Calculated properties

## Rh3InSnSe2 [R-3m], electron transport
HSE06 + SOC results
Seebeck coefficient at 900 K (doping 1e+18 per cm³): -20 μV/K
Seebeck coefficient at 900 K (doping 1e+19 per cm³): -20 μV/K
Seebeck coefficient at 900 K (doping 1e+20 per cm³): -26 μV/K
Seebeck coefficient at 900 K (doping 1e+21 per cm³): -56 μV/K

## Gd5Pb3 [P63/mcm]
r2SCAN results
states at the Fermi level per eV per atom of its element (Gd 5d): 0.43
states at the Fermi level per eV per atom of its element (Gd 4f): 0.004
states at the Fermi level per eV per atom of its element (Pb 6s): 0.003
states at the Fermi level per eV per atom of its element (Pb 6p): 0.056

## YCuSeTe [R-3m]
PBEsol results
density: 5.619 g/cm³
mean distance to the nearest neighbour: 2.651 Å
lattice constant a: 4.300 Å
lattice constant c: 39.75 Å
mean distance from the Y site to its 10 nearest neighbours: 3.110 Å

## Ba5Er2Al2ZrO13 [P63/mmc]
r2SCAN results
electron mass (in the ab plane): 0.78 m_e
electron mass (along c): 2.3 m_e

## a-FeCoWB (atomic ratio Fe:Co:W:B = 63:13:10:14)
r2SCAN results
remark: a learned potential made the glass
density: 9.21 g/cm³

## Y2HfO5 [P21/c]
r2SCAN results
field gradient Vzz (Hf): 36.8 ×10²¹ V/m²
field gradient's asymmetry (Hf): 0.74
quadrupole coupling size (Hf): 2996 MHz
highest NQR line (Hf): 604 MHz

## Heusler Pd2HfAl [Fm-3m]
r2SCAN+D4 results
energy of formation: -0.8 eV/atom

## LaNiCu2 [P-1]
r2SCAN results
bulk modulus: 92 GPa

## C10H10Cl4CuN2S [P-1]
r2SCAN+rVV10 results
energy above hull: 201 meV/atom
cohesive energy: 4.59 eV/atom
density: 1.92 g/cm³

## Ba4CoRe2O12 [R-3m], at 600 K
r2SCAN+U results
frequency below which heat is carried (50%): 55 cm-1
frequency below which heat is carried (90%): 346 cm-1

## wurtzite AlN, H interstitial defect complexed with the N vacancy
HSE06 results
remark: shallow levels aren't counted
lowest stable charge: -2 e

## CsNa2TiCl6 [P1]
r2SCAN+U+rVV10 results
theoretical least direct gap: 1.77 eV

## Eu2Te4O11 [C2/c], 151Eu Mössbauer effect
r2SCAN results
isomer shift against EuF3 (Eu): 1.2 mm/s

## ordered FeTe0.5Se1.5 [Pm]
r2SCAN results
volume: 21 Å³/atom

## NiIrVS4 [Imma]
r2SCAN results
electrons per atom (filled shells, S 3p): 4.6
band centre from the Fermi level (filled shells, S 3p): -4.19 eV

## hexagonal BaAgP (0001) with a rhombohedral RbLuS2 (10-14) overlayer, coincidence cell 2
r2SCAN+rVV10 results
work of separation: 0.571 J/m²
shortest distance across: 3.22 Å
interface dipole: 0.500 eV